Computed values

According to HSE06 + SOC, valence-band holes in Ba<sub>2</sub>YGaTe<sub>5</sub> (Cmc2<sub>1</sub>) has an absolute Seebeck coefficient S(T = 900 K) at doping level N = 1e+18 cm⁻³ of 415 μV K⁻¹, an absolute Seebeck coefficient S(T = 900 K) at doping level N = 1e+19 cm⁻³ of 403 μV K⁻¹, an absolute Seebeck coefficient S(T = 900 K) at doping level N = 1e+20 cm⁻³ of 218 μV K⁻¹ and an absolute Seebeck coefficient S(T = 900 K) at doping level N = 1e+21 cm⁻³ of 67 μV K⁻¹. At the r2SCAN meta-GGA level, CsSc<sub>2</sub>F<sub>7</sub> (Cmmm) shows an electron mass parallel to the c-axis of 1.4 mₑ, a b-axis electron effective mass of 3.6 mₑ and an electron effective mass along a of 9.6 mₑ. According to HSE06+D3, InAlSe3 (Cmc21) (+3% biaxial strain in the (010) plane) has a theoretical minimum vertical band gap of 1.790 eV, an energy relative to the unstrained structure of 15.38 meV per atom and a ⟨σ<sub>∥</sub>⟩ (tension positive) of 3.139 GPa. At the r2SCAN meta-GGA level, Y4InSnC2 (P-6m2) shows a density of states at the Fermi level of 0.30 per eV per atom.